BiAsBr5Cl (P-1) | PBE+D3 | unit-cell volume (16 atoms) 517.9 Å³
AuLa2Ge (P21/m) | DFT (r2SCAN) | cell volume (8 atoms) 223.4 Å³
SnZrHfO6 (P-1) | r2SCAN+rVV10 | unit cell volume 843.1 Å³ | number of formula units Z 8
GaAl2P3 (Cc) | r2SCAN+rVV10 | conventional cell volume (24 atoms) 488.4 Å³ | volume per atom 20.35 Å³
K3BiO4 (P-1) | PET-OMat-S (machine-learned potential) | cell volume V 320.4 Å³ | number of formula units Z 2
SnGe2SiSe8 (P-4) | DFT-PBEsol | volume of the unit cell 330.0 Å³ | number of formula units Z 1
Rb3ScF6 (rubidium hexafluoroscandate) (Fm-3m) | DFT-PBE | cell volume (Z = 4) 832.0 Å³
BaNb2O6 (barium metaniobate) (P4) | DFT (r2SCAN) | unit cell volume (Z = 5) 636.3 Å³
Al6RuTi (P4/mmm) | HISS | unit cell volume (Z = 1) 117.3 Å³
GaBiO3 (R-3c) | SevenNet-l3i5 (machine-learned potential) | conventional cell volume (hexagonal axes) 360.5 Å³ | number of formula units Z 6
Cd5S2Se2Te (R3m) | r2SCAN+D3(BJ) | unit cell volume (hexagonal axes) 843.7 Å³ | number of formula units Z 3 | volume per atom 28.12 Å³
InBN2 (P-6m2) | r2SCAN+rVV10 | unit cell volume 46.73 Å³ | number of atoms in the cell 4
Ga8Se5S3 (Cm) | PBE+D3(BJ) | unit cell volume 757.2 Å³ | number of formula units Z 2 | volume per atom 23.66 Å³
Cd5S4Se (I-4m2) | DFT (LDA) | unit cell volume 494.6 Å³ | number of atoms in the cell 20
K2MoCl6 (Fm-3m) | DFT-PBE | cell volume V 959.0 Å³ | number of atoms in the cell 36
Sr2OI2 (Cmmm) | SevenNet-0 (machine-learned potential) | cell volume V 315.7 Å³ | number of atoms in the cell 10
Pt3Co2 (Cmmm) | hybrid DFT (HSE06) | cell volume 143.6 Å³ | number of formula units Z 2 | volume per atom 14.36 Å³
PtZrSe4 (P2/m) | optB88-vdW | conventional cell volume (Z = 1) 144.5 Å³
CuSO4·5H2O (P-1) | DFT (LDA) | unit cell volume 332.2 Å³ | number of formula units Z 2 | volume per atom 7.910 Å³
YScN2 (P4/mmm) | PBE+D2 | volume of the unit cell 52.11 Å³ | number of formula units Z 1 | volume per atom 13.03 Å³
SnCaF6 (P-31c) | r2SCAN+rVV10 | cell volume V (16 atoms) 235.7 Å³
Mo2W3 (Fmmm) | DFT-PBEsol | unit cell volume 311.5 Å³ | number of atoms in the cell 20
CHN5O2 (P21) | r2SCAN+rVV10 | conventional cell volume 383.0 Å³ | number of formula units Z 4 | volume per atom 10.64 Å³
Ta4GeSi7 (Pmm2) | DFT (r2SCAN) | unit cell volume 176.4 Å³ | number of formula units Z 1